According to r2SCAN, Ba3Ge2N2 (P21/m) (species: N2) has a N2 removal energy averaged over the entire N2 content of 1.96 eV per molecule and a total releasable N2 content by weight of 4.8 %. At the r2SCAN level, cubic Y4PdZn (F-43m) shows a Drude plasma frequency of 1.51 eV, a √⟨v_F²⟩ of 1.59 ×10⁵ m/s and a figure of merit ρ_0λ of 38.4 ×10⁻¹⁶ Ω m². According to r2SCAN, L12 MnNi3 has an average linear CTE at 100 K of 6.0 ppm/°C, an average linear CTE at 200 K of 10.1 ppm/°C, an average linear CTE at 300 K of 11.3 ppm/°C, an average linear CTE at 400 K of 11.8 ppm/°C, an average linear CTE at 500 K of 12.0 ppm/°C and an average linear CTE at 700 K of 12.3 ppm/°C. At the r2SCAN level, orthorhombic Ag5In (Cmmm) shows a V/N of 18.0 Å3/atom. At the r2SCAN+U level, monoclinic Ni3PtO2(BO3)2 (C2/m) shows a hydrostatic pressure coefficient of the energy gap of 12.6 meV/GPa, a calculated volume deformation potential of the band gap a_V of -2.24 eV, a calculated volume deformation potential of the minimum direct band gap of -2.46 eV, a logarithmic volume derivative of the magnetic moment of 0.03 and an incompressibility K of 178 GPa. According to r2SCAN+rVV10, single-layer tin selenide in contact with arsenic (0001) has a rigid work of separation of 0.364 J m-2, a monolayer–substrate separation of 3.12 Å, a contact work function of 4.53 eV and a vacuum level shift on adding the 2D layer of -0.106 eV. According to r2SCAN, monoclinic Mn7W2N9 (P2_1) has a max. atomic moment of 3.74 μ_B, a saturation magnetization of 0.00 T and an energy of the lowest non-ferromagnetic order relative to the ferromagnetic state of -263.2 meV per magnetic atom. At the PBEsol level, Ir8Si (I4/mmm) shows a B_0 of 354 GPa. At the r2SCAN+U level, orthorhombic BiFeO4 (Cmmm) shows a per-atom electron population of the occupied O(2p) states of 5.0 and an O 2p-band center vs. VBM (occupied states) of -2.48 eV. According to r2SCAN, the (11-20) facet of trigonal Mg2HgSe3 (P3m1) has a surface ionisation energy of 5.91 eV. According to r2SCAN, the (1 0 1) facet of orthorhombic dilithium cuprate (Li2CuO2) (Immm) (terminated by a half layer of Cu, with Li beneath) has an offset of the empty surface band minimum below the bulk CBM of 0.52 eV and a direction-averaged surface stress (tensile positive) of 1.3 N/m. At the r2SCAN level, YbFe2Si2 (I4/mmm) shows a stiffness matrix element C11 of 133 GPa, a stiffness matrix element C12 of 105 GPa, a stiffness matrix element C13 of 62.2 GPa, a stiffness matrix element C33 of 216 GPa, a stiffness matrix element C44 of 76.9 GPa and a stiffness matrix element C66 of 84.1 GPa.